First-principles data

Within r²SCAN, the calcium osmium oxide Ca₂Os₂O₇ (Fd3̄m) is found to have a conventional cell volume of 1075 Å³ and a number of atoms in the cell of 88. ordered Ga₀.₅Al₀.₅P (Cm) was studied in GGA-PBEsol, where its conventional cell volume (24 atoms) equals 487.2 Å³. the lithium scandium iridium phosphide LiScIrP (F4̄3m) was studied in vdW-DF3-opt1, where its conventional cell volume (16 atoms) equals 222.2 Å³. Within r²SCAN, PtCu2Te6 (P-31m) is found to have a conventional cell volume (9 atoms) of 218.5 Å³ and a volume per atom of 24.28 Å³. Cd₂AsCl (R3̄m) was studied in MACE-MPA-0 (machine-learned potential), where its conventional cell volume (hexagonal axes) equals 300.4 Å³ and its number of atoms in the cell equals 12. Within GGA-PBEsol, BaMo3Se3 (P63/m) is found to have a conventional cell volume of 303.8 Å³ and a number of atoms in the cell of 14. Within MACE-MPA-0 (machine-learned potential), the titanium aluminum gallium oxide TiAlGa₂O₆ (R3) is found to have a conventional cell volume (hexagonal axes) of 297.0 Å³ and a number of atoms in the cell of 30. YbCoGeH (P4/nmm) was studied in r²SCAN, where its conventional cell volume (8 atoms) equals 110.6 Å³. K2CdSnI6 (R3) was studied in r²SCAN, where its conventional cell volume (hexagonal axes) equals 1286 Å³ and its number of atoms in the cell equals 30. the barium molybdenum iridium phosphide Ba₃Mo₄Ir₂P₆ (I4/mmm) was studied in GGA-PBE, where its conventional cell volume (30 atoms) equals 623.7 Å³. the lanthanum palladium silicide LaPd₂Si₂ (I4/mmm) was studied in LDA, where its conventional cell volume (Z = 2) equals 174.4 Å³. Within r²SCAN, the sodium titanium vanadium nitride NaTiVN₃ (Pc) is found to have a conventional cell volume (Z = 2) of 125.3 Å³.